Calculated properties

Crystal & Symmetry & Functional & Result \\
\hline
cesium potassium yttrium bromide Cs2KYBr6 & P21/c & r2SCAN+rVV10 & unit cell volume 775.2 Å³; number of formula units Z 2 \\
WN$_{2}$ (tungsten dinitride) & Fd$\bar{3}$m & r²SCAN & unit cell volume 620.1 Å³; number of atoms in the cell 24 \\
Fr$_{3}$HCl$_{2}$ & P$\bar{3}$m1 & AM05 & unit cell volume 255.7 Å³; number of formula units Z 1; volume per atom 42.62 Å³ \\
SrLiCuO$_{2}$ & P$\bar{4}$m2 & HSE06 & conventional cell volume 285.8 Å³; number of atoms in the cell 20 \\
scheelite-type hafnium germanate & - & MACE-MPA-0 (machine-learned potential) & unit cell volume (24 atoms) 253.2 Å³ \\
TlAg & Pm$\bar{3}$m & PBEsol & volume of the unit cell (2 atoms) 43.46 Å³ \\
NaGeN & P6$_{3}$mc & HSE06 & unit cell volume (Z = 2) 84.61 Å³ \\
FeTaSe$_{4}$ & P2/m & r2SCAN+rVV10 & unit-cell volume 133.9 Å³; number of formula units Z 1 \\
tetragonal LiYO$_{2}$ & I4$_{1}$/amd & mBEEF & volume of the conventional unit cell (Z = 4) 205.7 Å³; volume per atom 12.85 Å³ \\
Ca$_{4}$ZnSe$_{5}$ & I$\bar{4}$m2 & r²SCAN & unit cell volume 647.9 Å³; number of formula units Z 2 \\
wurtzite indium(III) arsenide & P6$_{3}$mc & PBEsol & unit cell volume (4 atoms) 112.2 Å³ \\
LiAgO & I4/mmm & HSE06 & volume of the unit cell (Z = 8) 320.4 Å³ \\
TiMoN$_{2}$ & P$\bar{6}$m2 & PBEsol & conventional cell volume 38.63 Å³; number of formula units Z 1 \\
chalcopyrite ZnSnP2 & I-42d & HSE06+D3 & cell volume 350.2 Å³; number of atoms in the cell 16; volume per atom 21.89 Å³ \\
AgCrVO$_{4}$ & Pma2 & r2SCAN+U & unit-cell volume 778.4 Å³; number of formula units Z 10 \\
Pb$_{2}$SbVO$_{6}$ & P4/mmm & PBEsol & unit-cell volume 127.0 Å³; number of formula units Z 1; volume per atom 12.70 Å³ \\